Calculated properties

r2SCAN+U gives LaMnF5 in C2/c, #15 an average on-site force constant of La of 228 N/m, an average on-site force constant of Mn of 169 N/m and an average on-site force constant of F of 82 N/m.
r2SCAN+rVV10 with HSE06 band edges gives Fe_Sr in Sr4As2O in I4/mmm, #139 (Wyck. 4c, x/a = 0, y/b = 0.5, z/c = 0) a (+/0) CTL above the VBM of 0.38 eV, a (+/0) CTL below the CBM of 1.45 eV and a (0/−) CTL above the VBM of 1.70 eV.
r2SCAN gives La2Mg16Sn in R3m, #160 an E_f of -0.13 eV per atom.
SevenNet-l3i5 (machine-learned potential) predicts that Mo2Cr3C2 in C2/m has a K0 of 297 GPa.
PBEsol predicts that Sc2Ni2Si in Immm has a net magnetization of 0.00 μB per atom.
r2SCAN+rVV10 predicts that TiSi2(111) [Fddd] on a monoclinic HfO2(11-1) substrate has a minimum interfacial distance of 1.68 Å and an interfacial dipole energy of 0.98 eV.
PBEsol+U predicts that Al4Ti3O12 in R-3, #148 has a calculated direct band gap of 3.405 eV.
r2SCAN+U gives GaCrWO6 in P42nm a Cr-site μ_spin magnitude (incl. SOC) of 2.41 Bohr magnetons.
PBEsol gives CsCl-type TaRu (under 3 GPa pressure) a mean density of states in a window of roughly ±0.2 eV centred on EF of 1.514 states/eV per atom and a mean magnitude of the group velocity on the Fermi surface of 3.529 10⁵ m/s.
r2SCAN predicts that Ca6N3ClF2 in P-3m1 has an E_f of -2.12 eV per atom.
r2SCAN+rVV10 gives BaTcBr6 in C2/m a formation energy relative to the convex hull of 37 meV per atom, a cohesive energy of 3.50 eV per atom and a calculated density of 4.84 g/cm3.
HSE06 predicts that TlTmTe2 in R-3m (remark: 4f levels left out) has a calculated electronic band gap of 0.96 eV.